compound & space group & theory & remark & magnetic moment per formula unit [μB] \\
\hline
Re4CoOs2Ir & Amm2 & r²SCAN & - & 0.00 \\
Sr2TiMoO6 & Fm-3m & r²SCAN & - & 0.00 \\
UTiBr6 & C2/m, No. 12 & r2SCAN+U+rVV10 & - & 0.00 \\
Bi2FeNb3O12 & Pc, No. 7 & r2SCAN+U & - & 0.00 \\
barium selenide & Cmcm, No. 63 & r2SCAN+rVV10 & - & 0.00 \\
CsGa27Ge25Te26 & R3, No. 146 & r2SCAN+rVV10 & - & 0.00 \\
Cu2Al3 & P-3m1, No. 164 & r²SCAN & - & 0.00 \\
BaYbS2 & R-3m, No. 166 & r2SCAN+rVV10 & the magnetic order is undecided & 0.10 \\
BaGeOS2 & P212121, No. 19 & r2SCAN+rVV10 & - & 0.00 \\
LaNbSe4 & P21/c, No. 14 & r2SCAN+rVV10 & - & 0.00 \\
TaNi13Pd2Al4 & C2/m & r²SCAN & - & 2.38 \\
InSb2Se4Br & C2/m & r2SCAN+rVV10 & - & 0.00 \\
Co5Al4Si & P4/mmm, No. 123 & AM05 & - & 0.82 \\
iron(II) titanate & P-1, No. 2 & r2SCAN+U+rVV10 & - & 0.00 \\
delta3-molybdenum mononitride & - & HSE06 & - & 0.00 \\
In5Ge3 & P3m1, No. 156 & r²SCAN & - & 0.00 \\
K2CuP & Cmcm, No. 63 & r2SCAN+rVV10 & - & 0.00 \\
TbPtSb & F-43m & r2SCAN-L & other calculations of this phase find no net moment & 5.93 \\
Sr3Sn2O7 & Cmcm & r²SCAN & - & 0.00 \\
Cd2ZnTe3 & Cc, No. 9 & HSEsol & - & 0.00 \\
CoPt2Ni4 & P-1, No. 2 & HSE06 & another spin order may be lower & 6.52 \\
W3Mn & R-3m & GGA-PBE & another spin order may be lower & 1.25 \\
Ca2CuAgCoO2S2 & I-4m2, No. 119 & LDA & another spin order may be lower & 1.80 \\
antimony phosphate & P21/m, No. 11 & r²SCAN & - & 0.00 \\